Calculated properties

When CaIO6Sc (P-31c) is calculated with r²SCAN, the net magnetisation is 0.00 μB per formula unit.
When Heusler MnCo2Si (Fm-3m) is calculated with GGA-PBEsol, the net magnetisation is 5.0 μB per formula unit.
We ran LDA (VWN)+U on MnPtS4 (P2/m) (remark: another spin order may be lower) and found that its net magnetisation is 3.0 μB per formula unit.
When La3Sn (Pm-3m) is calculated with GGA-PBE, the net magnetisation is 0.00 μB per formula unit.
When CuMnN2Rb (P-4m2) is calculated with vdW-DF-cx (remark: another spin order may be lower), the net magnetisation is 2.92 μB per formula unit.
When hafnium tritelluride (P2_1/m) is calculated with r²SCAN+D4, the net magnetisation is 0.00 μB per formula unit.
When VIrCoAl (F-43m) is calculated with GGA-PBEsol, the net magnetisation is 1.98 μB per formula unit.
We ran GGA-PBEsol on Co2NiO6Ti (R3) (remark: another spin order may be lower) and found that its net magnetisation is 2.00 μB per formula unit.
We ran r²SCAN on Ag3AlGe2 (Cmmm) and found that its net magnetisation is 0.00 μB per formula unit.
When Na2CuP (P63/mmc) is calculated with r²SCAN+rVV10, the net magnetisation is 0.00 μB per formula unit.
We ran GGA-PBE on Al2FeMn (Fm-3m) and found that its net magnetisation is 2.69 μB per formula unit.
We ran r²SCAN+rVV10 on Zn2NiRe2TeO14 (P-3) and found that its net magnetisation is 0.00 μB per formula unit.